{"compound": "HfPd7P2", "space_group": "#139", "method": "DFT (r2SCAN)", "ρλ figure of merit along the worst transport axis [×10⁻¹⁶ Ω m²]": 34.5}
{"compound": "Nb2Pd8As", "space_group": "#71", "method": "DFT (r2SCAN)", "ρλ figure of merit along the worst transport axis [×10⁻¹⁶ Ω m²]": 48.6}
{"compound": "CaNiZn", "space_group": "#12", "method": "DFT (r2SCAN)", "ρλ figure of merit along the worst transport axis [×10⁻¹⁶ Ω m²]": 28.6}
{"compound": "ScRuCu2", "space_group": "#123", "method": "DFT (r2SCAN)", "ρλ figure of merit along the worst transport axis [×10⁻¹⁶ Ω m²]": 14.4, "transport spin polarization P_t [%]": -8}
{"compound": "Zr3RhIr2Ga3", "space_group": "#189", "method": "DFT (r2SCAN)", "ρλ figure of merit along the worst transport axis [×10⁻¹⁶ Ω m²]": 30.6}
{"compound": "HfPd8Sb2", "space_group": "#71", "method": "DFT (r2SCAN)", "ρλ figure of merit along the worst transport axis [×10⁻¹⁶ Ω m²]": 42.0}
{"compound": "Zr2Pd2Cu", "space_group": "#127", "method": "DFT (r2SCAN)", "ρλ figure of merit along the worst transport axis [×10⁻¹⁶ Ω m²]": 14.1}
{"compound": "LaY2Ga4", "space_group": "#71", "method": "DFT (r2SCAN)", "ρλ figure of merit along the worst transport axis [×10⁻¹⁶ Ω m²]": 40.7}
{"compound": "ScPd2Cu2", "space_group": "#12", "method": "DFT (r2SCAN)", "ρλ figure of merit along the worst transport axis [×10⁻¹⁶ Ω m²]": 13.0}
{"compound": "Sr4Pd3Ge", "space_group": "#25", "method": "DFT (r2SCAN)", "ρλ figure of merit along the worst transport axis [×10⁻¹⁶ Ω m²]": 87.7}
{"compound": "La2Ir3Al9", "space_group": "#15", "method": "DFT (r2SCAN)", "ρλ figure of merit along the worst transport axis [×10⁻¹⁶ Ω m²]": 48.5}
{"compound": "Zr2FeGa3", "space_group": "#194", "method": "DFT (r2SCAN)", "ρλ figure of merit along the worst transport axis [×10⁻¹⁶ Ω m²]": 41.4}
{"compound": "Sc4Bi2N", "space_group": "#139", "method": "DFT (r2SCAN)", "ρλ figure of merit along the worst transport axis [×10⁻¹⁶ Ω m²]": 34.5, "transport spin polarization P_t [%]": 7}
{"compound": "TmPdSn", "space_group": "#62", "method": "DFT (r2SCAN)", "ρλ figure of merit along the worst transport axis [×10⁻¹⁶ Ω m²]": 26.8}
{"compound": "Sc4Bi2AsTe", "space_group": "#10", "method": "r2SCAN+rVV10", "ρλ figure of merit along the worst transport axis [×10⁻¹⁶ Ω m²]": 26.2}
{"compound": "Nb2W3Mo6", "space_group": "#12", "method": "DFT (r2SCAN)", "ρλ figure of merit along the worst transport axis [×10⁻¹⁶ Ω m²]": 10.5}